Q: What does r2SCAN+D4 give for 1T-zirconium ditelluride (P-3m1)?
A: The intraband plasma frequency maximised over crystal directions is 1.72 eV, the resistivity × mean free path (ρλ) is 99.7 10⁻¹⁶ Ω m², the ρλ along the best axis is 74.8 10⁻¹⁶ Ω m² and the ρλ figure of merit along the least favorable axis is 299.0 10⁻¹⁶ Ω m².